{"compound": "Y5Ru2In2", "space_group": "Cmce, No. 64", "method": "DFT-r2SCAN", "formation energy relative to the convex hull [meV atom⁻¹]": 86, "cohesive energy per atom [eV per atom]": 4.63, "electronic DOS g(EF) [per eV per atom]": 0.68, "band-structure Sommerfeld coefficient γ_band [mJ/(mol K²)]": 14.49, "density ρ [g/cm3]": 6.29}
{"compound": "Zr2Te", "space_group": "C2/m, No. 12", "method": "DFT-r2SCAN", "formation energy relative to the convex hull [meV atom⁻¹]": 94, "cohesive energy per atom [eV per atom]": 5.20, "electronic DOS g(EF) [per eV per atom]": 0.49, "band-structure Sommerfeld coefficient γ_band [mJ/(mol K²)]": 3.45, "density ρ [g/cm3]": 7.34, "ΔEf with SOC [eV per atom]": -0.642}
{"compound": "Ca3PdPt6B2", "space_group": "R-3m", "method": "DFT-r2SCAN", "formation energy relative to the convex hull [meV atom⁻¹]": 0.0, "cohesive energy per atom [eV per atom]": 5.62, "electronic DOS g(EF) [per eV per atom]": 0.18, "band-structure Sommerfeld coefficient γ_band [mJ/(mol K²)]": 5.3, "density ρ [g/cm3]": 11.9, "ΔEf with SOC [eV per atom]": -0.866}
{"compound": "Ag7Zn2Sn2", "space_group": "Cm, No. 8", "method": "DFT-r2SCAN", "formation energy relative to the convex hull [meV atom⁻¹]": 83, "cohesive energy per atom [eV per atom]": 2.62, "electronic DOS g(EF) [per eV per atom]": 0.23, "band-structure Sommerfeld coefficient γ_band [mJ/(mol K²)]": 5.9, "density ρ [g/cm3]": 9.25, "ΔEf with SOC [eV per atom]": 0.063}
{"compound": "ZrCu3Ge2", "space_group": "C2/m", "method": "DFT-r2SCAN", "formation energy relative to the convex hull [meV atom⁻¹]": 61, "cohesive energy per atom [eV per atom]": 4.47, "electronic DOS g(EF) [per eV per atom]": 0.25, "band-structure Sommerfeld coefficient γ_band [mJ/(mol K²)]": 3.48, "density ρ [g/cm3]": 7.97}
{"compound": "MgCo2RhC", "space_group": "P4/mmm", "method": "DFT-r2SCAN", "formation energy relative to the convex hull [meV atom⁻¹]": 101, "cohesive energy per atom [eV per atom]": 4.93, "electronic DOS g(EF) [per eV per atom]": 0.36, "band-structure Sommerfeld coefficient γ_band [mJ/(mol K²)]": 4.20, "density ρ [g/cm3]": 7.29}
{"compound": "AmS2", "space_group": "P2_1/c, No. 14", "method": "DFT-r2SCAN", "formation energy relative to the convex hull [meV atom⁻¹]": 2, "cohesive energy per atom [eV per atom]": 4.41, "electronic DOS g(EF) [per eV per atom]": 0.89, "band-structure Sommerfeld coefficient γ_band [mJ/(mol K²)]": 6.27, "density ρ [g/cm3]": 7.98, "ΔEf with SOC [eV per atom]": -1.720}
{"compound": "BaNi", "space_group": "P63/mmc", "method": "r2SCAN+rVV10", "formation energy relative to the convex hull [meV atom⁻¹]": 39, "cohesive energy per atom [eV per atom]": 3.53, "electronic DOS g(EF) [per eV per atom]": 0.67, "band-structure Sommerfeld coefficient γ_band [mJ/(mol K²)]": 3.16, "density ρ [g/cm3]": 5.10}
{"compound": "NiAl", "space_group": "C2/m, No. 12", "method": "DFT-r2SCAN", "formation energy relative to the convex hull [meV atom⁻¹]": 86, "cohesive energy per atom [eV per atom]": 4.71, "electronic DOS g(EF) [per eV per atom]": 0.36, "band-structure Sommerfeld coefficient γ_band [mJ/(mol K²)]": 1.70, "density ρ [g/cm3]": 5.96, "experiment": "NiAl (Pm-3m): density = 5.86 g/cm³"}
{"compound": "NiGeP", "space_group": "Pmn2_1, No. 31", "method": "DFT-r2SCAN", "formation energy relative to the convex hull [meV atom⁻¹]": 60, "cohesive energy per atom [eV per atom]": 4.24, "electronic DOS g(EF) [per eV per atom]": 0.15, "band-structure Sommerfeld coefficient γ_band [mJ/(mol K²)]": 1.11, "density ρ [g/cm3]": 6.23}
{"compound": "Sr3Pt2Sn3", "space_group": "Cmcm", "method": "DFT-r2SCAN", "formation energy relative to the convex hull [meV atom⁻¹]": 25, "cohesive energy per atom [eV per atom]": 4.19, "electronic DOS g(EF) [per eV per atom]": 0.62, "band-structure Sommerfeld coefficient γ_band [mJ/(mol K²)]": 11.68, "density ρ [g/cm3]": 7.67, "ΔEf with SOC [eV per atom]": -0.860}
{"compound": "BaAu4In2", "space_group": "I4/mcm, No. 140", "method": "DFT-r2SCAN", "formation energy relative to the convex hull [meV atom⁻¹]": 47, "cohesive energy per atom [eV per atom]": 3.42, "electronic DOS g(EF) [per eV per atom]": 0.44, "band-structure Sommerfeld coefficient γ_band [mJ/(mol K²)]": 7.21, "density ρ [g/cm3]": 11.67, "ΔEf with SOC [eV per atom]": -0.499}
{"compound": "NiIrSi", "space_group": "Pnma", "method": "DFT-r2SCAN", "formation energy relative to the convex hull [meV atom⁻¹]": 44, "cohesive energy per atom [eV per atom]": 6.02, "electronic DOS g(EF) [per eV per atom]": 0.66, "band-structure Sommerfeld coefficient γ_band [mJ/(mol K²)]": 4.71, "density ρ [g/cm3]": 12.69, "ΔEf with SOC [eV per atom]": -0.526}
{"compound": "FeZnAl2", "space_group": "P4/mmm, No. 123", "method": "DFT-r2SCAN", "formation energy relative to the convex hull [meV atom⁻¹]": 72, "cohesive energy per atom [eV per atom]": 3.45, "electronic DOS g(EF) [per eV per atom]": 0.26, "band-structure Sommerfeld coefficient γ_band [mJ/(mol K²)]": 2.44, "density ρ [g/cm3]": 5.51}
{"compound": "Pd4PtBi2", "space_group": "C2/m, No. 12", "method": "DFT-r2SCAN", "formation energy relative to the convex hull [meV atom⁻¹]": 56, "cohesive energy per atom [eV per atom]": 3.99, "electronic DOS g(EF) [per eV per atom]": 0.39, "band-structure Sommerfeld coefficient γ_band [mJ/(mol K²)]": 6.44, "density ρ [g/cm3]": 13.06, "ΔEf with SOC [eV per atom]": -0.112}
{"compound": "Ni5IrZn4", "space_group": "P4/mmm, No. 123", "method": "DFT-r2SCAN", "formation energy relative to the convex hull [meV atom⁻¹]": 24, "cohesive energy per atom [eV per atom]": 3.81, "electronic DOS g(EF) [per eV per atom]": 0.54, "band-structure Sommerfeld coefficient γ_band [mJ/(mol K²)]": 12.7, "density ρ [g/cm3]": 10.52, "ΔEf with SOC [eV per atom]": -0.188}
{"compound": "CaAl2Si2", "space_group": "P-3m1, No. 164", "method": "DFT-r2SCAN", "formation energy relative to the convex hull [meV atom⁻¹]": 0.0, "cohesive energy per atom [eV per atom]": 4.08, "electronic DOS g(EF) [per eV per atom]": 0.09, "band-structure Sommerfeld coefficient γ_band [mJ/(mol K²)]": 1.05, "density ρ [g/cm3]": 2.37, "experiment": "Sommerfeld coefficient = 0.52 mJ/(mol K²) (CaAl2Si2 type, relaxation calorimetry)"}
{"compound": "VRhGa2", "space_group": "P4/mmm", "method": "DFT-r2SCAN", "formation energy relative to the convex hull [meV atom⁻¹]": 75, "cohesive energy per atom [eV per atom]": 4.39, "electronic DOS g(EF) [per eV per atom]": 0.67, "band-structure Sommerfeld coefficient γ_band [mJ/(mol K²)]": 6.32, "density ρ [g/cm3]": 8.62}
{"compound": "TiPd6Ag", "space_group": "P4/mmm, No. 123", "method": "DFT-r2SCAN", "formation energy relative to the convex hull [meV atom⁻¹]": 18, "cohesive energy per atom [eV per atom]": 4.39, "electronic DOS g(EF) [per eV per atom]": 0.83, "band-structure Sommerfeld coefficient γ_band [mJ/(mol K²)]": 15.68, "density ρ [g/cm3]": 10.9}
{"compound": "YAgAu", "space_group": "P4/nmm, No. 129", "method": "DFT-r2SCAN", "formation energy relative to the convex hull [meV atom⁻¹]": 6, "cohesive energy per atom [eV per atom]": 4.12, "electronic DOS g(EF) [per eV per atom]": 0.33, "band-structure Sommerfeld coefficient γ_band [mJ/(mol K²)]": 2.34, "density ρ [g/cm3]": 10.3, "ΔEf with SOC [eV per atom]": -0.653}
{"compound": "Y4RuCu3", "space_group": "P4/mmm, No. 123", "method": "DFT-r2SCAN", "formation energy relative to the convex hull [meV atom⁻¹]": 13, "cohesive energy per atom [eV per atom]": 4.57, "electronic DOS g(EF) [per eV per atom]": 0.62, "band-structure Sommerfeld coefficient γ_band [mJ/(mol K²)]": 11.60, "density ρ [g/cm3]": 6.56}
{"compound": "Fe3Al", "space_group": "P6_3/mmc, No. 194", "method": "DFT-r2SCAN", "formation energy relative to the convex hull [meV atom⁻¹]": 50, "cohesive energy per atom [eV per atom]": 4.53, "electronic DOS g(EF) [per eV per atom]": 0.46, "band-structure Sommerfeld coefficient γ_band [mJ/(mol K²)]": 4.32, "density ρ [g/cm3]": 6.59, "experiment": "Fe3Al (Fm-3m): density = 6.648 g/cm³ (X-ray)"}
{"compound": "ErNiGe3", "space_group": "Cmmm, No. 65", "method": "DFT-r2SCAN", "formation energy relative to the convex hull [meV atom⁻¹]": 0.0, "electronic DOS g(EF) [per eV per atom]": 0.25, "band-structure Sommerfeld coefficient γ_band [mJ/(mol K²)]": 2.90, "density ρ [g/cm3]": 8.41}
{"compound": "AmS3", "space_group": "P2_1/m, No. 11", "method": "r2SCAN+rVV10", "formation energy relative to the convex hull [meV atom⁻¹]": 74, "cohesive energy per atom [eV per atom]": 4.18, "electronic DOS g(EF) [per eV per atom]": 0.30, "band-structure Sommerfeld coefficient γ_band [mJ/(mol K²)]": 2.84, "density ρ [g/cm3]": 5.98, "ΔEf with SOC [eV per atom]": -1.262}
{"compound": "LaFeIn2", "space_group": "Cmcm", "method": "DFT-r2SCAN", "formation energy relative to the convex hull [meV atom⁻¹]": 241, "cohesive energy per atom [eV per atom]": 3.61, "electronic DOS g(EF) [per eV per atom]": 0.48, "band-structure Sommerfeld coefficient γ_band [mJ/(mol K²)]": 4.56, "density ρ [g/cm3]": 7.33}
{"compound": "MgIr4Zn2Sn", "space_group": "P4/mmm, No. 123", "method": "DFT-r2SCAN", "formation energy relative to the convex hull [meV atom⁻¹]": 31, "cohesive energy per atom [eV per atom]": 4.83, "electronic DOS g(EF) [per eV per atom]": 0.23, "band-structure Sommerfeld coefficient γ_band [mJ/(mol K²)]": 4.40, "density ρ [g/cm3]": 14.81, "ΔEf with SOC [eV per atom]": -0.250}
{"compound": "Sc3Ni6Ge2", "space_group": "Im-3m, No. 229", "method": "DFT-r2SCAN", "formation energy relative to the convex hull [meV atom⁻¹]": 20, "cohesive energy per atom [eV per atom]": 4.94, "electronic DOS g(EF) [per eV per atom]": 0.53, "band-structure Sommerfeld coefficient γ_band [mJ/(mol K²)]": 13.6, "density ρ [g/cm3]": 6.82}
{"compound": "Sr2FeO4", "space_group": "I4/mmm, No. 139", "method": "r2SCAN+U", "formation energy relative to the convex hull [meV atom⁻¹]": 0.0, "electronic DOS g(EF) [per eV per atom]": 0.09, "band-structure Sommerfeld coefficient γ_band [mJ/(mol K²)]": 1.47, "density ρ [g/cm3]": 5.30}
{"compound": "Y4PtAl3", "space_group": "Pmm2, No. 25", "method": "DFT-r2SCAN", "formation energy relative to the convex hull [meV atom⁻¹]": 38, "cohesive energy per atom [eV per atom]": 4.80, "electronic DOS g(EF) [per eV per atom]": 0.61, "band-structure Sommerfeld coefficient γ_band [mJ/(mol K²)]": 11.52, "density ρ [g/cm3]": 5.43, "ΔEf with SOC [eV per atom]": -0.679}
{"compound": "L10 CoPd", "method": "DFT-r2SCAN", "formation energy relative to the convex hull [meV atom⁻¹]": 78, "cohesive energy per atom [eV per atom]": 4.35, "electronic DOS g(EF) [per eV per atom]": 0.71, "band-structure Sommerfeld coefficient γ_band [mJ/(mol K²)]": 3.36, "density ρ [g/cm3]": 10.46}
{"compound": "CuSe2", "space_group": "C2/m, No. 12", "method": "DFT-r2SCAN", "formation energy relative to the convex hull [meV atom⁻¹]": 19, "cohesive energy per atom [eV per atom]": 3.10, "electronic DOS g(EF) [per eV per atom]": 0.49, "band-structure Sommerfeld coefficient γ_band [mJ/(mol K²)]": 3.48, "density ρ [g/cm3]": 5.97}
{"compound": "Ti2TaNb", "space_group": "F-43m", "method": "DFT-r2SCAN", "formation energy relative to the convex hull [meV atom⁻¹]": 43, "cohesive energy per atom [eV per atom]": 5.90, "electronic DOS g(EF) [per eV per atom]": 1.21, "band-structure Sommerfeld coefficient γ_band [mJ/(mol K²)]": 11.40, "density ρ [g/cm3]": 8.66, "ΔEf with SOC [eV per atom]": 0.039}